Computed values

GGA-PBEsol run on MgZr2C [R-3m] (remark: doubtful) finished: intraband plasma energy for polarisation parallel to the basal plane = 3.199 eV
r2SCAN+rVV10 with HSE06 band edges run on 2H-tungsten diselenide, substitutional silicon on the selenium site (Si_Se) finished: acceptor ionization energy (−1/0) = 0.53 eV, (−1/0) thermodynamic transition level below the conduction band edge = 0.97 eV, (−2/−1) thermodynamic transition level above the valence band edge = 1.28 eV, (−2/−1) thermodynamic transition level below the conduction band edge = 0.22 eV
r²SCAN run on NaFe4N4 [P-3m1] finished: maximum on-site magnetic moment = 3.18 Bohr magnetons, magnetization = 0.00 T, absolute spin polarisation at the Fermi level = 0.00 %, energy of the lowest non-ferromagnetic order relative to the ferromagnetic state = -510 meV per magnetic atom
r²SCAN run on (1 1 1) Ca4Rh3 surface [C2/c] finished: work function φ = 2.81 eV
r²SCAN run on Sc4RhPt2 [R-3m] finished: ρλ along the worst axis = 21.1 ×10⁻¹⁶ Ω m²
HSE run on ScZn3 [P63/mmc] finished: mean density of states in a window of roughly ±0.2 eV centred on EF = 0.347 states/eV per atom
r²SCAN run on Mo2CoPt [Pmm2] finished: electric field gradient (EFG) Vzz at cobalt nuclei = 1.90 ×10²¹ V/m², ηQ(Co) = 0.21, absolute value of eQV_zz/h at the cobalt nucleus = 19.3 MHz, highest nuclear quadrupole resonance frequency of cobalt = 4.12 MHz
r2SCAN+rVV10 with HSE06 band edges run on defect chalcopyrite CdAl2Te4 [I-4], aluminum-on-cadmium antisite (Al_Cd) finished: (−1/+1) thermodynamic transition level above the valence band edge = 2.22 eV, (−1/+1) thermodynamic transition level below the conduction band edge = 0.35 eV
GGA-PBEsol run on La2BiO2 [I4/mmm], neutral oxygen vacancy (V_O), 25-atom supercell finished: mean density of states in a window of roughly ±0.4 eV centred on EF = 0.300 states/eV per atom
HSE run on La6AlCrO2 [Fm-3m] (remark: doubtful: it includes the strain energy of another functional's geometry) finished: formation energy from the elements = -1.26 eV per atom
r²SCAN run on RhSn2 [I4/mcm] finished: vibrational Helmholtz energy A_vib at 50 K = 22 meV atom⁻¹, vibrational Helmholtz energy A_vib at 100 K = 16 meV atom⁻¹, vibrational Helmholtz energy A_vib at 200 K = -9 meV atom⁻¹, vibrational Helmholtz energy A_vib at 298 K = -46 meV atom⁻¹, vibrational Helmholtz energy A_vib at 600 K = -202 meV atom⁻¹, vibrational Helmholtz energy A_vib at 1000 K = -469 meV atom⁻¹
r2SCAN+rVV10 run on silver hydrosulfide [Aem2] finished: rms displacement of Ag along the a axis at 298 K = 0.219 Å, root mean square displacement (RMSD) of Ag along the crystallographic b axis at 298 K = 0.205 Å, root-mean-square displacement of silver along the c axis at 298 K = 0.173 Å, rms displacement of H along the a axis at 298 K = 0.270 Å, root mean square displacement (RMSD) of H along the crystallographic b axis at 298 K = 0.312 Å, root-mean-square displacement of hydrogen along the c axis at 298 K = 0.235 Å
r²SCAN run on Y2MgSn [P4/mmm] (remark: metallic, and in good metals electrons carry most of the heat) finished: Pugh's ratio B/G = 1.84, longitudinal sound velocity vL = 4.37 km/s, S-wave velocity VS = 2.45 km/s, average speed of sound = 2.73 km/s, Debye temperature = 273 K, glass limit of κ_lat = 0.58 W/m·K
r2SCAN+rVV10 run on Ag5Cd4Ga9Te20 [R3] finished: theoretical band gap = 0.97 eV
r2SCAN with HSE06 band edges run on CaMg(AsO4)F [C2/c], Mn on Mg's site, in the growth that favours it most finished: defect formation energy E^f for a mid-gap Fermi level = 0.31 eV
r2SCAN+rVV10 run on W2SeS3 [Pm], evaluated at temperature T = 300 K finished: a-axis lattice thermal conductivity = 85 W/m·K, κ_lat (b axis) = 96 W/m·K, κ_lat (c axis) = 24 W/m·K
r2SCAN + SOC run on C5H7N5O2S [P21/c] finished: bandgap (r2SCAN, SOC included) = 3.15 eV
r2SCAN and r2SCAN+rVV10 run on MoTe2 [P-6m2] finished: static εr = 15.5 [measured: MoTe2 (2H, P63/mmc): static permittivity 22.3 (in the basal plane, infrared reflectivity)]
r2SCAN + SOC run on antimony triselenide [C2/m] (remark: The undoped crystal's own electrons and holes change the coefficient by 10 μV/K or more up to 10¹⁸ per cm³ at 600 K and up to 10¹⁹ at 900 K, and the second set's often at heavier doping and lower temperature too. Those values, of which some even have their sign reversed, hang on the gap, and on giving electrons and holes the same relaxation time. r2SCAN usually makes a gap too narrow. HSE06 gives these bands a gap of 0.75 eV) finished: undoped Seebeck coefficient at 300 K = -392 μV/K, undoped Seebeck coefficient at 600 K = -246 μV/K, undoped Seebeck coefficient at 900 K = -198 μV/K
r²SCAN run on K2NaScO3 [Cmme] finished: energy above hull (E_hull) = 25 meV atom⁻¹, cohesive energy of the solid = 4.46 eV per atom, theoretical density = 2.59 g cm⁻³
r²SCAN run on V2Nb2Ge3 [R-3m], on the lattice of Ti2Nb2Ge3 finished: mean density of states in a window of roughly ±0.2 eV centred on EF = 0.742 states/eV per atom, DOS spin polarization near EF = 34.57 %, largest on-site spin moment = 1.823 Bohr magnetons
r²SCAN run on post-perovskite magnesium metagermanate, substitutional zinc on the germanium site (Zn_Ge), site fraction 1/6 finished: a-axis length = 2.844 Å, unit-cell parameter b = 9.320 Å, lattice parameter c = 6.947 Å, average of the 6 shortest interatomic distances from the doping site = 2.046 Å, volume change per atom = 1.240 %
r²SCAN run on Heusler Fe2VGa finished: ⟨q_Bader⟩(Fe) = -0.34 e, ⟨q_Bader⟩(V) = 0.85 e, ⟨q_Bader⟩(Ga) = -0.18 e
r2SCAN+rVV10 run on Y5PdSb2 [Pnma] finished: D(EF) = 0.55 per eV per atom